DFT results

With r2SCAN+U, we obtain for monoclinic MnSc₃O₇ [P2₁] a unit cell volume of 234.5 Å³ and a number of formula units Z of 2.

Calculations on orthorhombic Cu₄Mg₂SiGeS₈ [Amm2] with HSE yield a unit cell volume (32 atoms) of 611.8 Å³ and a volume per atom of 19.12 Å³.